Si₇C (I4̄2m, No. 121) by DFT-r2SCAN => lowest zone-centre optic mode frequency (negative when imaginary) 184.1 cm-1, average linear CTE at 300 K 2.690 ppm/°C, average Grüneisen parameter at 300 K 0.525, isobaric heat capacity at 300 K 148.72 J/(mol K), entropy at 298.15 K 130.40 J/(mol K)
MgP2 (Pna21) by DFT-PBEsol => lowest zone-centre optic mode frequency (negative when imaginary) 61.98 cm-1, mean electronic dielectric constant ε∞ 7.844, average linear CTE at 300 K 1.920 ppm/°C, average Grüneisen parameter at 300 K 0.210, isobaric heat capacity at 300 K 64.08 J/(mol K), entropy at 298.15 K 74.58 J/(mol K)
MgPd₂Ga intermetallic (Fm3̄m, No. 225) by PET-OMAD-S (machine-learned potential) => lowest zone-centre optic mode frequency (negative when imaginary) 116.4 cm-1, average linear CTE at 300 K 17.44 ppm/°C, average Grüneisen parameter at 300 K 2.499, isobaric heat capacity at 300 K 97.88 J/(mol K), entropy at 298.15 K 144.60 J/(mol K)
Mg₃Sr intermetallic (Fm3̄m, No. 225) by PET-OMAD-S (machine-learned potential) => lowest zone-centre optic mode frequency (negative when imaginary) 152.5 cm-1, average linear CTE at 300 K 28.64 ppm/°C, average Grüneisen parameter at 300 K 1.624, isobaric heat capacity at 300 K 99.64 J/(mol K), entropy at 298.15 K 151.32 J/(mol K)
RuO2 (Pa-3) by DFT-r2SCAN => lowest zone-centre optic mode frequency (negative when imaginary) 214.8 cm-1, average linear CTE at 300 K 4.941 ppm/°C, average Grüneisen parameter at 300 K 1.475, isobaric heat capacity at 300 K 53.79 J/(mol K), entropy at 298.15 K 40.77 J/(mol K) [measured: RuO2 (P42/mnm): linear thermal expansion coefficient = 3.6 10⁻⁶/K (polycrystal, 293 K), heat capacity = 56.52 J/(mol K) (298 K)]
yttrium aluminum oxide (Y₆Al₂O) (Fm3̄m, No. 225) by DFT-PBEsol => lowest zone-centre optic mode frequency (negative when imaginary) 50.35 cm-1, average linear CTE at 300 K 10.76 ppm/°C, average Grüneisen parameter at 300 K 1.283, isobaric heat capacity at 300 K 218.97 J/(mol K), entropy at 298.15 K 316.62 J/(mol K)
A15 Mo3Ga (Pm-3n) by DFT-PBEsol => lowest zone-centre optic mode frequency (negative when imaginary) 143.5 cm-1, average linear CTE at 300 K 6.223 ppm/°C, average Grüneisen parameter at 300 K 1.788, isobaric heat capacity at 300 K 94.20 J/(mol K), entropy at 298.15 K 112.36 J/(mol K)
InAl₃N₃As (Pm, No. 6) by PET-OMAD-S (machine-learned potential) => lowest zone-centre optic mode frequency (negative when imaginary) 86.42 cm-1, average linear CTE at 300 K 5.345 ppm/°C, average Grüneisen parameter at 300 K 0.922, isobaric heat capacity at 300 K 150.88 J/(mol K), entropy at 298.15 K 152.00 J/(mol K)
Sr₄GeSn (R3̄m, No. 166) by DFT-r2SCAN => lowest zone-centre optic mode frequency (negative when imaginary) 65.31 cm-1, average linear CTE at 300 K 15.06 ppm/°C, average Grüneisen parameter at 300 K 1.251, isobaric heat capacity at 300 K 149.28 J/(mol K), entropy at 298.15 K 272.94 J/(mol K)
SrPbHf2O6 (Imm2) by DFT-PBEsol => lowest zone-centre optic mode frequency (negative when imaginary) 40.84 cm-1, average linear CTE at 300 K 9.544 ppm/°C, average Grüneisen parameter at 300 K 1.879, isobaric heat capacity at 300 K 211.2 J/(mol K), entropy at 298.15 K 270.6 J/(mol K), mean electronic dielectric constant ε∞ 5.390
CaPtBN (P4/nmm, No. 129) by PET-OMAD-S (machine-learned potential) => lowest zone-centre optic mode frequency (negative when imaginary) 90.19 cm-1, average linear CTE at 300 K 9.719 ppm/°C, average Grüneisen parameter at 300 K 1.701, isobaric heat capacity at 300 K 81.76 J/(mol K), entropy at 298.15 K 97.20 J/(mol K)
wurtzite zinc(II) selenide (ZnSe) (P6₃mc, No. 186), under 4 GPa by PET-OMAD-S (machine-learned potential) => lowest zone-centre optic mode frequency (negative when imaginary) 46.07 cm-1, average linear CTE at 300 K 6.356 ppm/°C, linear thermal expansion coefficient perpendicular to the c axis at 300 K 7.949 ppm/°C, c-axis coefficient of thermal expansion (CTE) at 300 K 3.170 ppm/°C, average Grüneisen parameter at 300 K 0.823, isobaric heat capacity at 300 K 47.10 J/(mol K) [measured: ZnSe (F-43m) at ambient pressure: linear thermal expansion coefficient = 7.57 10⁻⁶/K (CVD material), linear thermal expansion coefficient = 7 10⁻⁶/K (298 K, approximate value), linear thermal expansion coefficient = 7.6 10⁻⁶/K (300 K), Grüneisen parameter = 0.75 (high-temperature value, thermal expansion), heat capacity = 49 J/(mol K) (polycrystal, CVD)]
tantalum nickel silicide (TaNi₂Si₂) (I4/mmm, No. 139) by DFT-PBEsol => lowest zone-centre optic mode frequency (negative when imaginary) 135.7 cm-1, average linear CTE at 300 K 8.316 ppm/°C, average Grüneisen parameter at 300 K 1.889, isobaric heat capacity at 300 K 110.45 J/(mol K), entropy at 298.15 K 131.15 J/(mol K)
tetragonal tin monophosphide (SnP) by DFT-PBEsol => lowest zone-centre optic mode frequency (negative when imaginary) 202.4 cm-1, average linear CTE at 300 K 9.173 ppm/°C, average Grüneisen parameter at 300 K 0.924, isobaric heat capacity at 300 K 47.62 J/(mol K), entropy at 298.15 K 69.40 J/(mol K)
Zr₂N₂O (I4/mmm, No. 139) by DFT-r2SCAN => lowest zone-centre optic mode frequency (negative when imaginary) 168.3 cm-1, average Grüneisen parameter at 300 K 0.199, isobaric heat capacity at 300 K 93.00 J/(mol K), entropy at 298.15 K 93.40 J/(mol K)
V₃Cu intermetallic (Cmmm, No. 65) by DFT-PBEsol => lowest zone-centre optic mode frequency (negative when imaginary) 93.78 cm-1, average linear CTE at 300 K 9.041 ppm/°C, average Grüneisen parameter at 300 K 1.637, isobaric heat capacity at 300 K 95.24 J/(mol K), entropy at 298.15 K 111.88 J/(mol K)